Computed values

| crystal | symmetry | functional | result |
|---|---|---|---|
| tetragonal Ta$_{5}$VRh$_{2}$ | P$\bar{4}$m2 | DFT-r2SCAN | ΔE$_{hull}$ 26 meV per atom; cohesive energy per atom 7.26 eV/atom; density of states at the Fermi energy 0.42 per eV per atom; band value of the electronic specific heat coefficient 8.00 mJ/(mol K²); crystal density 14.69 g/cm^3; spin-orbit-corrected formation energy per atom -0.342 eV/atom |
| orthorhombic MnFe$_{3}$ | Pmm2 | DFT-r2SCAN | ΔE$_{hull}$ 160 meV per atom; cohesive energy per atom 4.15 eV/atom; density of states at the Fermi energy 0.64 per eV per atom; band value of the electronic specific heat coefficient 6.04 mJ/(mol K²); crystal density 7.20 g/cm^3 |